First-principles data

Crystal & Space group & Case & Functional & Remark & Result \\
\hline
K2LaPaS4 & P2/m & - & HSE06 & - & theoretical energy band gap 0.00 eV \\
Ti4ZnC3 & P63/mmc & - & r2SCAN & - & ρ 5.08 g cm⁻³; formation energy with respect to competing phases 28 meV/atom; cohesive energy 6.21 eV per atom; DOS at E_F 0.25 per eV per atom \\
β-strontium orthosilicate(001) surface & - & - & band alignment in G0W0 (on r²SCAN's bands) & about 1.3 eV more on a face of like energy & surface IP (G0W0) 6.19 eV; G0W0 electron affinity of the most stable surface -1.40 eV \\
MgZnAl3 & P21/m & - & r2SCAN & - & zinc 3d density of states at the Fermi energy per eV per zinc atom 0.013; aluminum 3p density of states at the Fermi energy per eV per aluminum atom 0.31 \\
Fe3Si & Fm-3m & Fe and Si on each other's sites, charge: 0 & r2SCAN & - & antisite pair formation energy (nearby sites) 0.88 eV \\
CrPd4Ag & Pmmm & - & r2SCAN & - & modulus of rigidity 51.7 GPa; Young's modulus 140 GPa; Poisson coefficient 0.35; ρ 10.7 g cm⁻³; bulk modulus (K) 155 GPa; A_U 1.0 \\
K4La3BiO8 & R-3m & - & r2SCAN & - & hull distance 28 meV/atom; cohesive energy 5.02 eV per atom; ρ 5.17 g cm⁻³; formation energy per atom including spin-orbit coupling -2.476 eV per atom \\
CuFeGaRhO5 & Cmc21 & - & r²SCAN+U+rVV10 & the magnetic order is undecided & total magnetic moment per atom 0.00 μ_B/atom \\
MgZn2Te3 & Cc & Mn at the Mg position, in the growth regime where the defect forms most readily & r²SCAN+rVV10 with HSE06 band edges & - & formation energy (charge -1, Fermi level at VBM) 2.71 eV; formation energy (charge -2, Fermi level at VBM) 6.05 eV \\
CdAu2Sn & Fm-3m & - & HISS+SOC & - & mean atomic volume 20.1 Å^3/atom \\
CuGaWMo2O8 & Cmc21 & - & r2SCAN & - & ρ 7.56 g cm⁻³; formation energy with respect to competing phases 106 meV/atom; cohesive energy 5.62 eV per atom \\
BiAs3S6 & P21/m & - & r²SCAN+rVV10 & - & hull distance 59 meV/atom; cohesive energy 3.20 eV per atom; ρ 4.58 g cm⁻³; formation energy per atom including spin-orbit coupling -0.151 eV per atom \\
Na2SrOsO6 & Fm-3m & - & r²SCAN+D3(BJ) & doubtful & m_h* (harmonic average over directions) 2.827 m_0 \\
strontium nitride iodide (Sr2NI) & R-3m & - & r²SCAN+rVV10 & - & n-type DOS effective mass 1.2 m_0; N_c at 300 K 3.5e+19 per cm³; energy separation between the two lowest conduction bands 1.23 eV; hole eff. mass 11 m_0; effective hole mass for density of states calculations 23 m_0; N_V (300 K) 2.8e+21 per cm³ \\
PbRuF6 & P-1 & - & r²SCAN shifted to the HSE06 gap & - & n (λ = 589 nm, E at 27° to a) 1.74; refractive index at 589 nm at 30° to the c axis 1.83; principal refractive index at 589 nm (33° from b) 1.91 \\
Mg3MnO4 & I4/mmm & (100) surface & r²SCAN+U & - & surface formation energy 0.97 J/m2 \\